First-principles data

At the hybrid DFT (HSE06) level, trigonal La$_3$NiAl$_2$O$_9$ (space group P321, trigonal) shows a sizes of the largest moments within atomic spheres (Ni) of 1.16 μB and a sizes of the largest moments within atomic spheres (O) of 0.15 μB. According to r2SCAN+U, MnGa2O4 (space group Fd-3m) has a mean spins with what they induce (Mn) of 5 μB.